{"formula": "Mn3B7O13I", "sg": "F-43c", "xc": "r2SCAN+U", "highest phonon frequency [cm-1]": 1256, "mean phonon frequency [cm-1]": 592, "Debye temperature of the mean phonon frequency [K]": 1136, "widest phonon gap [cm-1]": 6, "zero point energy [meV/atom]": 110.2, "isochoric specific heat at 298 K [J/(g K)]": 0.580}
{"formula": "La4N2S3", "sg": "C2/c", "xc": "DFT-r2SCAN", "highest phonon frequency [cm-1]": 544, "highest longitudinal phonon frequency at gamma [cm-1]": 542, "mean phonon frequency [cm-1]": 210, "Debye temperature of the mean phonon frequency [K]": 402, "widest phonon gap [cm-1]": 27, "zero point energy [meV/atom]": 39.0}
{"formula": "CuB4O7", "sg": "Cmcm", "xc": "DFT-r2SCAN", "highest phonon frequency [cm-1]": 1307, "highest longitudinal phonon frequency at gamma [cm-1]": 1307, "mean phonon frequency [cm-1]": 660, "Debye temperature of the mean phonon frequency [K]": 1267, "widest phonon gap [cm-1]": 0, "zero point energy [meV/atom]": 122.8}
{"formula": "211 MAX phase V2AlC", "xc": "DFT-r2SCAN", "highest phonon frequency [cm-1]": 726, "mean phonon frequency [cm-1]": 377, "Debye temperature of the mean phonon frequency [K]": 723, "widest phonon gap [cm-1]": 243, "zero point energy [meV/atom]": 70.1, "isochoric specific heat at 298 K [J/(g K)]": 0.534, "experiment": "Debye temperature 696 K (211 MAX phase, from elastic constants)"}